Simulation summary

Formula  Space group  Functional  Remark  Result
SnMoO4  No. 109  PET-OMat-S (machine-learned potential)  not the ground state  cell volume (Z = 4) 294.8 Å³
CdAl4O7  No. 15  HSE  -  cell volume 584.6 Å³; number of formula units Z 4; volume per atom 12.18 Å³
ScCu3  Pmmn  r²SCAN  -  cell volume 110.9 Å³; number of atoms in the cell 8
Cs2Y2PaSe6  No. 12  r2SCAN+rVV10  -  cell volume 767.1 Å³; number of formula units Z 2
MnPt  P4/mmm  BLYP  -  cell volume (2 atoms) 30.86 Å³
Al6As4BiSb  C222  GGA-PBE  -  cell volume 634.2 Å³; number of atoms in the cell 24
half-Heusler MnPtSn  -  GGA-PBEsol  -  cell volume (12 atoms) 229.0 Å³
Tb3PdGe3  No. 12  r²SCAN  -  cell volume (Z = 4) 601.2 Å³
Mg2LaPt  No. 63  r²SCAN  -  cell volume (16 atoms) 375.4 Å³; volume per atom 23.46 Å³
Pb4Sn2SeTe5  No. 156  GGA-PBEsol  -  cell volume 381.1 Å³; number of formula units Z 1; volume per atom 31.76 Å³
Sr2FeInO5  No. 62  r2SCAN+U  -  cell volume 531.4 Å³; number of atoms in the cell 36; volume per atom 14.76 Å³
Cs2TlInF6  No. 225  PBEsol+D3(BJ)  -  cell volume (Z = 4) 813.0 Å³
Nd2Tb4O8(O2)  No. 14  r2SCAN+rVV10  -  cell volume 954.9 Å³; number of atoms in the cell 64; volume per atom 14.92 Å³
TaVRu2  No. 123  PET-MAD-S 1.6 (machine-learned potential)  -  cell volume (Z = 1) 58.54 Å³
ZnS (zinc monosulfide)  No. 156  GGA-PBEsol  -  cell volume 922.2 Å³; number of formula units Z 24
CsPO3 (caesium metaphosphate)  No. 71  MACE-MPA-0+D3(BJ) (machine-learned potential)  -  cell volume (Z = 4) 451.6 Å³; volume per atom 22.58 Å³
Hf2TiS6  No. 148  r2SCAN+D3(BJ)  -  cell volume (hexagonal axes, 27 atoms) 574.2 Å³
YGaNpO6  No. 163  r²SCAN  -  cell volume 235.8 Å³; number of formula units Z 2
GeP2 (germanium diphosphide)  No. 205  GGA-PBEsol  -  cell volume 208.9 Å³; number of formula units Z 4; volume per atom 17.41 Å³
C15 CeMg2  No. 227  GGA-PBEsol  -  cell volume (24 atoms) 613.6 Å³; volume per atom 25.57 Å³
HfZrSi2  Pmc21  PET-OMAD-S (machine-learned potential)  -  cell volume 136.0 Å³; number of formula units Z 2; volume per atom 17.00 Å³
B2 TiZn  Pm-3m  r²SCAN  -  cell volume 30.42 Å³; number of formula units Z 1; volume per atom 15.21 Å³
NbW2MoS8  No. 25  GFN1-xTB (tight binding)  -  cell volume 203.5 Å³; number of formula units Z 1
CrNbCN  No. 160  r²SCAN  -  cell volume (hexagonal axes, 12 atoms) 120.8 Å³